Simulation summary

r²SCAN+rVV10 predicts that Pd5GaI2 in I4/mmm, no. 139 has a formation energy of -0.34 eV per atom. r²SCAN+rVV10 predicts that Cl2O in I41/amd, no. 141 has a formation energy of 0.13 eV per atom. r²SCAN+rVV10 gives ScTaO2F4 in Amm2 a net magnetic moment of 0.00 μB per atom. PBEsol predicts that ScInGaN3 in P3m1, no. 156 has a hole mass (harmonic mean over directions) of 0.667 m_e, a shear modulus (Hill average) of 106.3 GPa, a Young's modulus (Hill average) of 271.7 GPa, an elastic constant C11 of 377.6 GPa and an elastic constant C12 of 139.5 GPa.